* Ca2Ge in Pnma: r2SCAN meta-GGA unit-cell volume 333.4 Å³, number of atoms in the cell 12, volume per atom 27.78 Å³
* Sr3(BO3)As in P63/mmc: r2SCAN meta-GGA unit-cell volume (16 atoms) 314.1 Å³
* orthorhombic lanthanum gallate in Pnma, no. 62: DFT (PBEsol) unit-cell volume (Z = 4) 235.3 Å³
* tetragonal InCd in I4₁md, no. 109: DFT (PBEsol) unit-cell volume (8 atoms) 191.4 Å³
* monoclinic Mg₆S₂Se₃Te in Pm, no. 6: MACE-MPA-0 (machine-learned potential) unit-cell volume 324.2 Å³, number of atoms in the cell 12, volume per atom 27.02 Å³
* tetragonal PdRb₃H₅ in P4/mbm, no. 127: r2SCAN meta-GGA unit-cell volume 359.6 Å³, number of formula units Z 2, volume per atom 19.98 Å³
* PtIn31Te16Se32 in Cm: r²SCAN+rVV10 unit-cell volume 5386 Å³, number of formula units Z 2, volume per atom 33.66 Å³
* monoclinic AuNaBaF₆ in C2, no. 5: HSE03 unit-cell volume 322.5 Å³, number of formula units Z 2, volume per atom 17.92 Å³